Simulation summary

DFT-r2SCAN predicts that L12 Al3Zr in Pm-3m has a unit cell volume (Z = 1) of 68.20 Å³ and a volume per atom of 17.05 Å³.
DFT-r2SCAN gives PbRh3Mg3 in R-3m a volume of the conventional unit cell (hexagonal axes, Z = 3) of 369.6 Å³ and a volume per atom of 17.60 Å³.
DFT-PBEsol gives Al5Cu2CoRh2 in Amm2 a unit cell volume (Z = 2) of 254.3 Å³.
MACE-MPA-0 (machine-learned potential) gives ZnCs2SeSO6 in R3m a conventional cell volume (hexagonal axes) of 602.9 Å³ and a number of atoms in the cell of 33.